compound, space group, theory, remark, result
CuPt-ordered InGaAs2, R3m, DFT (PBE), -, conventional cell volume (hexagonal axes) 320.3 Å³; number of formula units Z 3; volume per atom 26.70 Å³
CH3GeNO, Pnma, r²SCAN+rVV10, -, volume of the conventional unit cell (Z = 4) 343.8 Å³; volume per atom 12.28 Å³
KBH4, Pm-3n, DFT (r2SCAN), -, conventional cell volume (Z = 6) 624.6 Å³; volume per atom 17.35 Å³
scheelite-type YVO4, -, PET-OMat-S (machine-learned potential), -, conventional cell volume 292.3 Å³; number of atoms in the cell 24
Cd1 Cu2 S2 Se2 Sn1, C2, hybrid DFT (HSE06), -, cell volume (Z = 2) 369.9 Å³
Li2HgI4, I-4, DFT (r2SCAN), doubtful, unit cell volume 517.3 Å³; number of atoms in the cell 14
spinel Sn3N4, Fd-3m, WC, -, conventional cell volume 766.7 Å³; number of atoms in the cell 56; volume per atom 13.69 Å³
Ag1 Hg1 Mg1, I4mm, DFT (r2SCAN), -, unit cell volume 114.4 Å³; number of atoms in the cell 6
Se3 Sr2 Te3, Cm, hybrid DFT (HSE06), -, unit cell volume 466.1 Å³; number of atoms in the cell 16; volume per atom 29.13 Å³
Ba1 Mg1 N4, C2, PET-OMat-S (machine-learned potential), -, conventional cell volume (Z = 2) 190.0 Å³
Li1 Nb1 O3, C2/m, DFT (PBEsol), -, unit cell volume (20 atoms) 237.9 Å³
Ag3 Ba1 Y2, P4/mmm, DFT (r2SCAN), -, unit cell volume (6 atoms) 159.8 Å³
P2 Ta1 V1, Pmm2, DFT (PBEsol), -, conventional cell volume 56.98 Å³; number of formula units Z 1
Sr3Ag2Sc2O5S2, I4/mmm, DFT (r2SCAN), -, cell volume V 458.6 Å³; number of formula units Z 2
Ge1 H2 I2, C2/m, r²SCAN+rVV10, -, cell volume V 278.2 Å³; number of formula units Z 2
cubic perovskite KMgF3, Pm-3m, PBEsol+D3(BJ), -, unit cell volume 61.62 Å³; number of formula units Z 1